First-principles data

formula	symmetry	theory	result
tetragonal Mo₄Al	I4/m	PBEsol+DMFT	Sommerfeld parameter γ 7.735 mJ/(mol K²)
orthorhombic BaLaPt₁₀	Pmmm	r²SCAN	energy above the hull (EAH) 0.0 meV atom⁻¹; E_coh per atom 5.93 eV per atom; N(E_F) 0.65 per eV per atom; γ_bare 18.4 mJ/(mol K²); mass per unit volume 16.2 g/cm³; SOC-corrected formation energy -0.671 eV per atom
monoclinic GeNb₂O₆	Cc	r²SCAN	lattice vibrational entropy at 50 K 9.9 J/(mol K); lattice vibrational entropy at 100 K 40.5 J/(mol K); lattice vibrational entropy at 200 K 113.4 J/(mol K); lattice vibrational entropy at 298 K 175.5 J/(mol K); lattice vibrational entropy at 600 K 310.5 J/(mol K); lattice vibrational entropy at 1000 K 419.4 J/(mol K)
SrAuSi3	I4mm	r²SCAN	constant-volume heat capacity (Cv, 50 K) 34.0 J/(mol K); constant-volume heat capacity (Cv, 100 K) 71.0 J/(mol K); constant-volume heat capacity (Cv, 200 K) 104.5 J/(mol K); constant-volume heat capacity (Cv, 298 K) 114.5 J/(mol K); constant-volume heat capacity (Cv, 600 K) 122.0 J/(mol K); constant-volume heat capacity (Cv, 1000 K) 123.5 J/(mol K)
Sr2Pt6SiSb	C2/m	r²SCAN	energy above the hull (EAH) 81 meV atom⁻¹; E_coh per atom 5.28 eV per atom; N(E_F) 0.36 per eV per atom; γ_bare 8.6 mJ/(mol K²); mass per unit volume 11.49 g/cm³; SOC-corrected formation energy -0.744 eV per atom
La2Rh3Al9	Cmcm	r²SCAN	energy above the hull (EAH) 0.0 meV atom⁻¹; E_coh per atom 4.87 eV per atom; N(E_F) 0.39 per eV per atom; γ_bare 13.0 mJ/(mol K²); mass per unit volume 5.62 g/cm³
orthorhombic LiY₆Al₅	Cmmm	r²SCAN	energy above the hull (EAH) 4 meV atom⁻¹; E_coh per atom 4.09 eV per atom; N(E_F) 0.40 per eV per atom; γ_bare 11.4 mJ/(mol K²); mass per unit volume 3.95 g/cm³
tetragonal MnPd₃Pt₄	I4/mmm	r²SCAN	energy above the hull (EAH) 7 meV atom⁻¹; E_coh per atom 5.05 eV per atom; N(E_F) 0.97 per eV per atom; γ_bare 18.24 mJ/(mol K²); mass per unit volume 15.97 g/cm³; SOC-corrected formation energy -0.256 eV per atom